| compound | symmetry | case | method | remark | result |
|---|---|---|---|---|---|
| La2RuAuIn | No. 11 | - | DFT (r2SCAN) | - | interband imaginary permittivity ε″ at 3 eV 14; interband imaginary permittivity ε″ at 5 eV 8.1 |
| Cu15Al4Sn | No. 123 | - | DFT (r2SCAN) | - | average Bader charge of Cu -0.44 e; average Bader charge of Al 1.59 e; average Bader charge of Sn 0.23 e |
| MnV5O12 | No. 5 | - | r2SCAN+SOC | - | local orbital moment on Mn with [−0.43 0 1] as the spin quantisation axis -0.003 μ_B; m_orb(Mn) for M ∥ b -0.003 μ_B |
| melt-quenched amorphous Te-Se-Ga (36 at.% Se and 26 at.% Ga, balance Te) | - | - | r2SCAN+rVV10 | a learned potential made the glass | density 5.107 g cm⁻³; modulus of elasticity in tension 23.515 GPa; average coordination number 2.847; mean nearest-neighbour bond distance 2.563 angstrom; E_form -0.309 eV/atom |
| TiWNiSi3 | No. 38 | - | DFT-PBEsol | - | ΔHf -0.41 eV/atom |
| film of body-centered cubic W(111) on orthorhombic Sn2S3(001) | - | - | r2SCAN+rVV10 | - | shortest nearest-neighbor distance across the interface 2.23 angstrom; interface dipole Δ -0.84 eV |
| NiFe3Cr2(PO4)6 | No. 1 | - | r2SCAN+U | - | shortest P–O distance 1.50 angstrom; shortest Fe–O distance 1.88 angstrom; shortest Ni–O distance 1.90 angstrom; shortest Cr–O distance 2.01 angstrom |
| HfZrN2 | No. 164 | - | LDA (VWN) | - | N(E) within ~0.2 eV of EF 0.285 states/eV per atom |
| AgCu2Bi4 | R-3m | at 3 GPa | DFT-PBEsol | - | computed bandgap energy 0.00 eV |
| Sc2Ni2Ge3 | No. 63 | - | DFT (r2SCAN) | - | G-modulus 76.9 GPa; modulus of elasticity in tension 192 GPa; Poisson ratio 0.25; density 6.42 g cm⁻³; bulk modulus B 125 GPa; A^U 0.07 |
| C18H10S2 | No. 14 | - | r2SCAN+rVV10 shifted to the HSE06 gap | - | computed absorption threshold measured from the band-gap energy 0.00 eV; coefficient of direct absorption for 589 nm light 0.00 per μm; ideal solar cell efficiency η (thickness L = 0.5 μm, direct absorption) 9.4 % |
| Al4CN2O | No. 121 | 6 GPa | PBEsol+D3(BJ) | - | computed bandgap energy 1.87 eV |